DFT results

* hexagonal BaPt$_3$Ag$_2$ (P6/mmm): HSE06 cell volume per atom 20.3 Å³ per atom